Ag2InPaI8 (space group P-1) was studied in r²SCAN+rVV10, where its principal component of the electric field gradient at the silver site equals -6.66 ×10²¹ V/m², its EFG asymmetry (Ag) equals 0.98, its principal component of the electric field gradient at the indium site equals -4.67 ×10²¹ V/m², its EFG asymmetry (In) equals 0.69, its In quadrupolar coupling constant C$_Q$ (absolute value) equals 87.2 MHz and its highest In NQR frequency equals 14.0 MHz.

Within r2SCAN, Cr2CoRu (space group Immm) is found to have an enthalpy of formation of 0.13 eV atom⁻¹.

Within PBE0, thortveitite-type yttrium disilicate is found to have an enthalpy of formation of -3.39 eV atom⁻¹.

Within r²SCAN+rVV10, CaLa$_4$Te$_8$Y$_3$ (space group R$\bar{3}$m) is found to have a real part of the dielectric function at 633 nm of -0.51 and a dielectric loss factor ε″ at 633 nm wavelength of 3.4.

Fe$_2$O$_8$Sr$_3$Y (space group Cm) was studied in r²SCAN+U, where its formation energy relative to the convex hull equals 42 meV atom⁻¹ and its crystallographic density D$_x$ equals 5.35 g/cc.

Al$_3$Ga$_4$Zn$_4$ (space group P$\bar{1}$) was studied in r2SCAN, where its C44 equals 22.9 GPa, its C55 equals 22.0 GPa, its C66 equals 7.5 GPa, its C14 equals -5.2 GPa, its C15 equals 1.0 GPa and its C16 equals 1.5 GPa.

Cs$_2$GeCl$_6$ (cesium hexachlorogermanate) (space group Fm$\bar{3}$m) was studied in r²SCAN+rVV10, where its electron effective mass m$_n$* (density of states) equals 0.61 m0, its conduction band effective density of states N$_c$ at 300 K equals 1.2e+19 per cm³, its energy of the next conduction band above the lowest one equals 4.26 eV, its effective hole mass equals 2.7 m0, its hole DOS effective mass equals 9.2 m0 and its valence band effective density of states N$_v$ at 300 K equals 7e+20 per cm³.

Within r2SCAN, Ca$_2$Ir$_3$Mg (space group P6$_3$/mmc) is found to have a principal component of the electric field gradient at the calcium site of -0.49 ×10²¹ V/m², an EFG asymmetry (Ca) of 0.00, a Ca quadrupolar coupling constant C$_Q$ (absolute value) of 0.483 MHz, a highest Ca NQR frequency of 0.104 MHz, a principal component of the electric field gradient at the magnesium site of -3.16 ×10²¹ V/m² and an EFG asymmetry (Mg) of 0.00.

Within r2SCAN, Pr2Ru2O7 (space group Fd-3m) is found to have a single-axis rms displacement u$_{rms}$ (Pr, 298 K) of 0.082 Å, a single-axis rms displacement u$_{rms}$ (Ru, 298 K) of 0.055 Å and a single-axis rms displacement u$_{rms}$ (O, 298 K) of 0.074 Å.

Within HSE06, Cd6BeS3Te4 (space group R3m) (at 4 GPa) is found to have a calculated band gap of 1.00 eV.

Within r²SCAN + spin-orbit coupling, Cd$_2$Cs$_3$F$_7$ (space group I4/mmm) is found to have a spin splitting of the valence band of 0.00 meV, a coefficient α of the SOC-induced valence-band spin splitting of 0.00 eV Å, a magnitude of the conduction-band spin splitting of 0.00 meV and a spin-splitting coefficient α$_{CB}$ of 0.00 eV Å.

Within PBEsol, GePb$_4$S$_4$Se (space group R3m) is found to have an enthalpy of formation of -0.48 eV atom⁻¹.

(ClO$_2$F)$_2$·HF (space group P1) was studied in diffusion Monte Carlo on cohesion (with LDA's fixed nodes, against r²SCAN+rVV10), where its DMC correction to the cohesive energy equals -0.23 eV atom⁻¹.

Ca$_3$GaPt$_3$ (space group Cmcm) was studied in r2SCAN, where its bulk modulus equals 78 GPa.

Within r2SCAN, the (110) surface of ZrW7 (space group Im-3m) is found to have a surface energy γ of 3.14 J m⁻².

Al$_\text{Mn}$ (4-fold site) in CuMn$_5$S$_8$ (space group I$\bar{4}$m2) (1 in 10) was studied in PBEsol, where its density of electronic states g(E) within roughly 0.4 eV on either side of the Fermi level equals 0.600 states/eV per atom, its spin polarization P close to the Fermi level equals -53.69 %, its total spin magnetic moment of the cell equals 12.22 μ_B and its maximum spin magnetic moment on a single atom equals 3.418 μ_B.

BBiZr$_2$ (space group P6$_3$/mmc) was studied in r2SCAN, where its principal component of the electric field gradient at the zirconium site equals 2.37 ×10²¹ V/m², its EFG asymmetry (Zr) equals 0.00, its Zr quadrupolar coupling constant C$_Q$ (absolute value) equals 10.1 MHz, its highest Zr NQR frequency equals 3.03 MHz, its principal component of the electric field gradient at the boron site equals 0.01 ×10²¹ V/m² and its principal component of the electric field gradient at the bismuth site equals -68.2 ×10²¹ V/m².

Within TM, GaRuV (space group I4mm) (remark: doubtful: the cell isn't fully relaxed) is found to have a density of electronic states g(E) within roughly 0.2 eV on either side of the Fermi level of 0.513 states/eV per atom and an average band velocity magnitude at E$_F$ of 3.235 10⁵ m/s.

Ag6InGa5 (space group C2/m) was studied in r2SCAN, where its density of electronic states at ε$_F$ equals 0.31 per eV per atom.

Ba$_2$Bi$_2$O$_5$ (space group Ima2) was studied in DD-r²SCANH, where its calculated lowest direct bandgap equals 2.981 eV.

Within r2SCAN, Hf$_2$MnMoN$_2$ (space group Pmma) is found to have a shear modulus of 146 GPa and an E-modulus of 358 GPa.

O$_6$SrWZr (space group P$\bar{3}$1c) was studied in r2SCAN, where its principal component of the electric field gradient at the strontium site equals -1.23 ×10²¹ V/m², its EFG asymmetry (Sr) equals 0.00, its Sr quadrupolar coupling constant C$_Q$ (absolute value) equals 9.09 MHz, its highest Sr NQR frequency equals 1.52 MHz, its principal component of the electric field gradient at the zirconium site equals 4.03 ×10²¹ V/m² and its EFG asymmetry (Zr) equals 0.00.

C$_{26}$H$_{12}$Se$_8$ (space group P$\bar{1}$) was studied in rVV10 (remark: without LO-TO splitting), where its highest-frequency Γ mode without LO–TO splitting equals 3152 1/cm.

Within r²SCAN + spin-orbit coupling, La$_4$O$_7$Pd (space group C2/m) (remark: The undoped crystal's own electrons and holes change the coefficient by 10 μV/K or more up to 10¹⁸ per cm³ at 600 K and up to 10²⁰ at 900 K, and the second set's often at heavier doping and lower temperature too. Those values, of which some even have their sign reversed, hang on the gap, and on giving electrons and holes the same relaxation time. r2SCAN usually makes a gap too narrow. HSE06 gives these bands a gap of 2.17 eV) is found to have a ratio of electrical conductivity to relaxation time along the highest-conductivity axis at 600 K without doping of 0.056 ×10¹⁸ per Ω m s, a ratio of electrical conductivity to relaxation time along the highest-conductivity axis at 900 K without doping of 0.88 ×10¹⁸ per Ω m s, a σ$_2$/τ (undoped, 600 K) of 0.0057 ×10¹⁸ per Ω m s, a σ$_2$/τ (undoped, 900 K) of 0.072 ×10¹⁸ per Ω m s, a σ/τ (no doping, third principal direction, T = 600 K) of 0.00067 ×10¹⁸ per Ω m s and a σ/τ (no doping, third principal direction, T = 900 K) of 0.0080 ×10¹⁸ per Ω m s.

Within LDA, C$_2$N$_2$TaZr$_3$ (space group R$\bar{3}$m) (remark: doubtful: it includes the strain energy of another functional's geometry) is found to have an enthalpy of formation of -1.52 eV atom⁻¹.

Free holes in Ba$_4$F$_2$O$_3$ (space group C2/m) was studied in HSE06 + spin-orbit coupling (remark: The holes are so heavy that they may hop rather than move in bands, which the calculation assumes), where its maximum power factor per unit relaxation time (PF/τ) at 300 K equals 8.9 ×10¹⁰ W/(m K² s), its maximum power factor per unit relaxation time (PF/τ) at 600 K equals 11 ×10¹⁰ W/(m K² s) and its maximum power factor per unit relaxation time (PF/τ) at 900 K equals 11 ×10¹⁰ W/(m K² s).

C6H16B2Cl4N2 (space group P-1) was studied in r²SCAN+D3(BJ) (remark: doubtful), where its m$_h$* (harmonic average over directions) equals 3.171 m0.

Within r²SCAN+rVV10 with HSE06 band edges, hexagonal Ru$_7$B$_3$ (10$\bar{1}$0) on orthorhombic GeSe (100) (remark: this method failed a lab check: a barrier's change between two metals on one substrate) is found to have an electron injection barrier of 0.44 eV and a hole injection barrier of 0.90 eV.

V$_\text{Te}$ in Hg$_2$Te$_3$Zn (space group Cc) (site 4a at 0.14 0.08 0.38, in the growth that favours it most) was studied in r²SCAN+rVV10 with HSE06 band edges, where its midgap formation energy equals 1.46 eV.

F$_\text{O}$ in Sn$_2$O$_3$ (tin sesquioxide) (space group R$\bar{3}$) was studied in r²SCAN+rVV10 with HSE06 band edges (remark: further charges may be stable), where its ZPL position for electron capture by a center of charge 0 equals 1.94 eV, its E$_{rel}$ (e⁻ capture at q = 0) equals 1.15 eV, its average phonon energy for electron capture in charge state 0 equals 43 meV, its lower-bound Huang-Rhys factor for capture of an electron by the defect with charge 0 equals 26.7, its configuration-coordinate crossing-point barrier for electron capture by the 0 charge state equals 0.13 eV and its emission maximum assuming radiative electron capture by a center of charge 0 equals 0.79 eV.

Ba$_3$O$_5$SSc$_2$ (space group P4/mmm) was studied in r2SCAN, where its mean on-site force constant Φ$_{ii}$ of Ba equals 100 N/m, its mean on-site force constant Φ$_{ii}$ of Sc equals 277 N/m, its mean on-site force constant Φ$_{ii}$ of O equals 146 N/m and its mean on-site force constant Φ$_{ii}$ of S equals 48 N/m.

AgGeRhS$_4$ (space group Imma) (at 600 K) was studied in r2SCAN, where its size of cubic forces relative to harmonic forces in per cent for classical thermal motion equals 21, its percentage contribution of four-phonon processes to the scattering of heat-carrying phonons equals 12 and its percentage of lattice thermal conductivity from wave-like tunnelling equals 10.